Simulation summary

Within r2SCAN + SOC, electrons in the conduction band of tetragonal OS₄Sr₅ (space group I4, no. 79) is found to have a maximum S²σ/τ at 300 K of 11 ×10¹⁰ W/(m K² s), a maximum S²σ/τ at 600 K of 28 ×10¹⁰ W/(m K² s) and a maximum S²σ/τ at 900 K of 44 ×10¹⁰ W/(m K² s).

Electrons in the conduction band of monoclinic AgInO₅Se (space group C2/c, no. 15) was studied in r2SCAN + SOC, where its maximum S²σ/τ at 300 K equals 2.4 ×10¹⁰ W/(m K² s), its maximum S²σ/τ at 600 K equals 6.8 ×10¹⁰ W/(m K² s) and its maximum S²σ/τ at 900 K equals 12 ×10¹⁰ W/(m K² s).

Within HSE06 + SOC, electrons in the conduction band of orthorhombic BaO₃Pb (space group Imma, no. 74) is found to have a maximum S²σ/τ at 300 K of 2.4 ×10¹⁰ W/(m K² s), a maximum S²σ/τ at 600 K of 6.9 ×10¹⁰ W/(m K² s) and a maximum S²σ/τ at 900 K of 12 ×10¹⁰ W/(m K² s).

Within HSE06 + SOC, electrons in the conduction band of tetragonal As₄Ga₂SiZn (space group I4̄2m, no. 121) is found to have a peak thermoelectric power factor per relaxation time at 300 K for a thermopower magnitude of 100 μV/K or more of 5.0 ×10¹⁰ W/(m K² s) and a peak thermoelectric power factor per relaxation time at 600 K for a thermopower magnitude of 100 μV/K or more of 55 ×10¹⁰ W/(m K² s).